DFT results

## C15 ZrZn2 (Fd-3m)
r2SCAN meta-GGA results
cell volume (24 atoms): 397.7 Å³
volume per atom: 16.57 Å³

## BiCdO₂Cl (P2₁/m)
vdW-DF3-opt2 results
volume of the conventional unit cell: 189.7 Å³
number of atoms in the cell: 10
volume per atom: 18.97 Å³